First-principles data

Hg3AsS4Br (space group P63mc) | HSE06+D3 | volume of the conventional unit cell (18 atoms) 433.6 Å³
Pb3CdSe4 (space group R-3m) | PET-MAD-S 1.6 (machine-learned potential) | volume of the conventional unit cell (hexagonal axes) 666.8 Å³ | number of atoms in the cell 24
TcTa (space group Pm-3m) | r2SCAN meta-GGA | volume of the conventional unit cell (Z = 1) 31.88 Å³ | volume per atom 15.94 Å³
Al2ScLaO6 (space group P4/mmm) | GGA-PBE | volume of the conventional unit cell 103.8 Å³ | number of atoms in the cell 10 | volume per atom 10.38 Å³
PuCe3N6 (space group P-1) | r2SCAN meta-GGA | volume of the conventional unit cell 319.2 Å³ | number of formula units Z 2
Ag2SiTe3 (space group Cm) | SevenNet-l3i5 (machine-learned potential) | volume of the conventional unit cell (Z = 2) 373.6 Å³ | volume per atom 31.14 Å³
Ge5SiN8 (space group R-3m) | DFT-LDA | volume of the conventional unit cell (hexagonal axes) 397.2 Å³ | number of formula units Z 3
gamma-MnO2 (space group C2/m) | r2SCAN+U | volume of the conventional unit cell 174.4 Å³ | number of atoms in the cell 18
MoTa7 (space group Cmmm) | r2SCAN meta-GGA | volume of the conventional unit cell 284.3 Å³ | number of atoms in the cell 16
Nb4ZnNa2O8 (space group R-3m) | HSE06 hybrid DFT | volume of the conventional unit cell (hexagonal axes) 1021 Å³ | number of formula units Z 6 | volume per atom 11.34 Å³
FeMnLa2O6 (space group C2/m) | r2SCAN+U | volume of the conventional unit cell 244.8 Å³ | number of atoms in the cell 20
BiY4Te3 (space group P2/c) | r2SCAN meta-GGA | volume of the conventional unit cell 477.9 Å³ | number of formula units Z 2
NaCs2I (space group R-3m) | GGA-PBE | volume of the conventional unit cell (hexagonal axes) 853.2 Å³ | number of atoms in the cell 12
Ga5In3Se5S3 (space group P3m1) | PET-MAD-S 1.6+D3(BJ) (machine-learned potential) | volume of the conventional unit cell 400.1 Å³ | number of formula units Z 1
Mn2AlB2 MAB phase (space group Cmmm) | GGA-PBE | volume of the conventional unit cell 90.64 Å³ | number of atoms in the cell 10
ordered Si0.4Ge0.6 (space group R3m) | GGA-PBEsol | volume of the conventional unit cell (hexagonal axes, 30 atoms) 646.3 Å³
ordered HgSe0.5Te0.5 (space group Pmmm) | vdW-DF-cx | volume of the conventional unit cell (4 atoms) 101.9 Å³ | volume per atom 25.48 Å³
In2AgNaSe4 (space group P2/m) | r2SCAN+rVV10 | volume of the conventional unit cell (8 atoms) 182.7 Å³
Lu2PBi (space group R-3m) | GGA-PBE | volume of the conventional unit cell (hexagonal axes) 303.3 Å³ | number of atoms in the cell 12 | volume per atom 25.27 Å³
TaNbTe8 (space group P422) | PET-MAD-S 1.6 (machine-learned potential) | volume of the conventional unit cell 303.5 Å³ | number of atoms in the cell 10 | volume per atom 30.35 Å³
NiCuCo8Ir2 (space group C2) | GGA-PBEsol | volume of the conventional unit cell 269.0 Å³ | number of atoms in the cell 24
KCs2HTe2O8 (space group C2/m) | GGA-PBEsol | volume of the conventional unit cell 555.9 Å³ | number of formula units Z 2
InScYb2O (space group P4/mmm) | HSE06 hybrid DFT | volume of the conventional unit cell (5 atoms) 105.5 Å³ | volume per atom 21.09 Å³
Al3LaTe6 (space group C2/c) | r2SCAN+rVV10 | volume of the conventional unit cell (80 atoms) 2647 Å³
NbTa5Si4 (space group P4/m) | PET-OMat-S (machine-learned potential) | volume of the conventional unit cell 159.1 Å³ | number of formula units Z 1 | volume per atom 15.91 Å³
ZrGe (space group P63/mmc) | r2SCAN meta-GGA | volume of the conventional unit cell 85.86 Å³ | number of atoms in the cell 4
SrNaRbBr4 (space group Imma) | r2SCAN meta-GGA | volume of the conventional unit cell (28 atoms) 1140 Å³
LaPr2BiO4I4 (space group P4mm) | r2SCAN meta-GGA | volume of the conventional unit cell 322.3 Å³ | number of atoms in the cell 12 | volume per atom 26.86 Å³
Al5Pt6Mg (space group C2/m) | r2SCAN meta-GGA | volume of the conventional unit cell 350.2 Å³ | number of formula units Z 2
MgCd4S2Te3 (space group R3m) | GGA-PBEsol | volume of the conventional unit cell (hexagonal axes) 898.4 Å³ | number of formula units Z 3
β-NaHSO4 | r2SCAN+rVV10 | volume of the conventional unit cell (28 atoms) 331.0 Å³
NbN (space group P-6m2) | r2SCAN meta-GGA | volume of the conventional unit cell 86.08 Å³ | number of atoms in the cell 8